Simulation summary

compound	space group	functional	result
LaPd3H6	R3	vdW-DF-cx	conventional cell volume (hexagonal axes) 292.5 Å³; number of formula units Z 3; volume per atom 9.750 Å³
indium chromium bromide InCrBr7	#2	r²SCAN+U+rVV10	volume of the unit cell 2123 Å³; number of formula units Z 8